First-principles data

Within DFT (r2SCAN), Rb2LiAg3F12 (space group R-3) is found to have a distance to the next valence band of 0.03 eV.
Within r²SCAN+rVV10, LiBiSnCl6 (space group P-31c) is found to have a distance to the next valence band of 0.29 eV.
Ca4MgAl2Si3O14 (space group P1) was studied in DFT (r2SCAN), where its distance to the next valence band equals 0.16 eV.
Within r²SCAN+rVV10, ordered SnBr0.5Cl1.5 (space group C2/m) is found to have a distance to the next valence band of 0.01 eV.